DFT results

BBiHf7O32Si7 (space group P-42m, tetragonal) / r2SCAN+rVV10 / net moment per formula unit: 0.00 μB
Cu4O8Pd (space group F-43m, cubic) / PBEsol+SOC (remark: doubtful) / net moment: 0.00 μB per formula unit
BaLa2O4 (space group P63mc) / r2SCAN+rVV10 / magnetic moment per formula unit: 0.00 μB
Pt2SnS6 (space group P3m1) / r2SCAN+rVV10 / magnetic moment per formula unit: 0.00 μB
Sb5Si3Zr4 (space group P-4m2, tetragonal) / DFT (r2SCAN) / net magnetic moment: 0.00 μB/formula unit
AlOs2Si2 (space group I4/mmm, tetragonal) / vdW-DF-cx (remark: the magnetic order is undecided) / total spin moment per formula unit: 0.8 μB
HNpRh3 (space group Pm-3m, cubic) / DFT (r2SCAN) / net moment: 0.00 μB/formula unit
GeI8In2 (space group C2/m, monoclinic) / r2SCAN+rVV10 / magnetic moment: 0.00 μB/formula unit
PdSnY (space group Pnma, orthorhombic) / DFT (r2SCAN) / total magnetic moment: 0.00 μB per formula unit
aluminum thiophosphate (AlPS4) (space group P-42c, tetragonal) / rev-vdW-DF2 / total magnetic moment per formula unit: 0.00 μB
CGaGeV (space group R3m, rhombohedral) / DFT (PBEsol) / magnetic moment per formula unit: 0.34 μB
FeNb2S4 (space group Pc, monoclinic) / r2SCAN+rVV10 / magnetic moment: 0.00 μB/formula unit
AlGaH3NSe3 (space group P2_1, monoclinic) / rev-vdW-DF2 / magnetic moment: 0.00 μB/formula unit
MnNi6Se8 (space group Fm-3m, cubic) / DFT (PBEsol) (remark: another spin order may be lower) / total magnetic moment: 2.79 μB per formula unit
Cr2FeTe6Ti (space group P-31m, trigonal) / DFT (r2SCAN) (remark: the magnetic order is undecided) / total spin moment: 2.21 μB/formula unit
Ga15N16Sb (space group P3m1, trigonal) / r2SCANh / net magnetic moment: 0.00 μB per formula unit